At the r²SCAN level, Mg2HfO4 [C2/m] (at 300 K) shows a lattice thermal conductivity of 13 W/m-K, an isotope-pure lattice thermal conductivity (LTC) of 14 W/m-K, a lattice thermal conductivity including grain-boundary scattering (100 nm grains) of 6.6 W/m-K, a thermal diffusivity α (lattice only) of 5.6 mm²/s, an isochoric heat capacity Cv of 2.42 MJ/(m³ K) and a heat-capacity-weighted anharmonic linewidth (% of frequency) of 1.9.
At the r²SCAN level, Y2CSe [R-3m] (at 600 K) shows a lattice thermal conductivity of 4.5 W/m-K, an isotope-pure lattice thermal conductivity (LTC) of 4.5 W/m-K, a lattice thermal conductivity including grain-boundary scattering (100 nm grains) of 3.7 W/m-K, a thermal diffusivity α (lattice only) of 2.2 mm²/s, an isochoric heat capacity Cv of 1.99 MJ/(m³ K) and a heat-capacity-weighted anharmonic linewidth (% of frequency) of 3.8.
At the r2SCAN+U+rVV10 level, Co3Si2O5(OH)4 [P31m] shows a highest spin moment in any atom-centred sphere of 2.60 Bohr magnetons.
At the r²SCAN level, Na4InIr3S8 [R-3m] shows a volume per atom of 18.6 Å3/atom.
According to GGA-PBEsol, In2Ag2Au2BiSb [Amm2] has a volume per atom of 21.8 Å3/atom.
According to r2SCAN+rVV10, Cs2K3TlCl6 [C2/m] has a ΔE_hull of 32 meV/atom, an E_coh of 3.31 eV/atom, a crystallographic density Dx of 3.25 g/cc and an energy of formation including the spin-orbit interaction of -2.080 eV/atom.
According to r2SCAN+SOC, Cs3Rb2InBr6 [C2/m] has a r2SCAN band gap with spin-orbit coupling of 3.41 eV.
According to HSE06+BSE, SrCaY4O8 [F-43m] has a n(589 nm) with excitonic effects of 1.986.
At the r²SCAN level, SmPdHg [P-62m] shows a bulk modulus B of 93 GPa.
At the GGA-PBEsol level, Rb2MgSiS4 [I-42m] shows a lowest Γ-point phonon frequency excluding acoustic modes (imaginary reported as negative) of 56.15 cm^-1.
At the r2SCAN+rVV10 level, Cs12Br13 [P2/m] shows a net spin moment of 0.00 μB per atom.
According to r2SCAN+U, Cd2FeGeO4 [P1] has a maximum phonon frequency of 738 cm^-1, a highest Γ-point LO phonon wavenumber of 735 cm^-1, a ⟨ωph⟩ of 280 cm^-1, a Debye temperature θD from the average phonon frequency of 537 K, a largest gap in the phonon spectrum of 195 cm^-1 and a zero-point energy correction of 52.1 meV/atom.
According to GGA-PBEsol, PbSiO3 [Pm-3m] (-3% biaxial strain in the (001) plane) (remark: doubtful: two programs disagree under PBEsol) has a lowest Γ-point phonon frequency excluding acoustic modes (imaginary reported as negative) of -198.1 cm^-1.
At the r²SCAN level, Nb5S4 [I4/m] shows a superconducting gap parameter Δ of 1.1 meV, a spread in the pairing gap Δ of 71 %, a London length λL of 86 nm, a coherence length in the superconducting state of 40 nm, a renormalized Sommerfeld coefficient γ0(1 + λep) of 18 mJ/(K² mol of formula units) and a N(EF) for both spins of 0.49 per eV per atom.
According to r²SCAN, Mg4IrAg [C2/m] has an average Mg Bader charge of 1.46 e, an average Ir Bader charge of -3.75 e and an average Ag Bader charge of -2.08 e.
At the HSE level, ZnCr2PaO8 [F222] shows a size of the largest magnetic moment inside any chromium atomic sphere of 1.49 Bohr magnetons.